* La₂Rh₂In (C2/c, monoclinic), elements: metals: r²SCAN formation energy of the most stable exchange antisite pair 1.21 eV
* CrB-type ThIr: r²SCAN (remark: another defect is cheaper) formation energy of the most stable exchange antisite pair 6.45 eV
* Ni₁₂SiAs₃ (P4/mmm, tetragonal): r²SCAN formation energy of the most stable exchange antisite pair -0.01 eV